Task: estimate the r2SCAN+rVV10 result for Y2B (R-3m).
Answer: unit cell volume (hexagonal axes, 9 atoms) 230.7 Å³

Q: What does HISS give for Mn2CrMgB4 (Pmmm)?
A: The cell volume (Z = 1) is 70.39 Å³ and the volume per atom is 8.799 Å³.

Task: estimate the PET-OMAD-S (machine-learned potential) result for RhIrGe4 (I41/amd).
Answer: unit cell volume 406.6 Å³ and number of atoms in the cell 24

Q: What does DFT-r2SCAN give for B3 calcium selenide?
A: The conventional cell volume is 283.5 Å³, the number of atoms in the cell is 8 and the volume per atom is 35.44 Å³.